Compound	Space group	Case	Theory	Work function φ [eV]
In11Se16 (001)	No. 115	-	r²SCAN	4.6
MgLaPt4Al2 (11-20)	No. 166	film thickness 6.4 Å	HSE06	4.0
Ba2Ni3N2 (010)	No. 41	NM calculation	r²SCAN	2.2
Mg8Pd2Zn (201)	No. 12	Mg-terminated, with Mg and Mg beneath	r²SCAN	3.4
zirconium dialuminide (110)	No. 227	-	r²SCAN	4.2
YAlGe (010)	No. 63	Y-terminated, with Ge beneath	r²SCAN	2.5
Sc3PbS (130)	No. 63	-	r²SCAN	3.6
Sc2Mn3Al (001)	No. 5	-	r²SCAN	3.5
La3Pt3Bi4 (100)	No. 220	terminated by Pt (out of LaPt), with 2 Bi beneath	r2SCAN+rVV10	4.1
La2InN (001)	No. 63	-	PBEsol	2.7
W4Mo	I4/mmm	(105) surface	r²SCAN	4.8
Y6Co2Ga (101)	No. 71	terminated by half a plane of Ga, with YCo beneath	r²SCAN	3.5